At the LDA level, NaSrInF6 [P312] shows a unit cell volume (9 atoms) of 135.3 Å³.

According to PET-MAD-S 1.6 (machine-learned potential), Cu2ZnTiSe4 [C2] has a unit cell volume (Z = 2) of 351.6 Å³.